First-principles data

Ag₂K₂SeTe in P-6m2 by HSE → calculated band gap 0.72 eV
Al₂Ga₂YLa in P-3m1 by GGA-PBEsol → calculated band gap 0.00 eV
RbIn2PuBr6 in P1 by HSE → calculated band gap 2.85 eV
Pb₂Au₂LiNaTe₄ in P2, [100] axis strained uniaxially by -1% by GLLB-SC → calculated band gap 1.67 eV
ScRhAu2 in P4/mmm by HSE → calculated band gap 0.00 eV
Al₃AuNb₁₂ in Pmmm by r²SCAN → calculated band gap 0.00 eV
Zn₃Ir₄Si in I4/mmm by r²SCAN → calculated band gap 0.00 eV
AgRbS in Cmcm by r2SCAN+rVV10 → calculated band gap 2.37 eV
MnLiNa₂H₆ in Fm-3m by HSE → calculated band gap 2.74 eV
B19 PtV in Pmma, [010] axis strained uniaxially by +1.6% by HSE → calculated band gap 0.00 eV
MoLaBO₆ in P2₁/c by HSE → calculated band gap 5.11 eV
SnCu₈Ca₄GeAs₆ in I-42m by HSE03 → calculated band gap 0.00 eV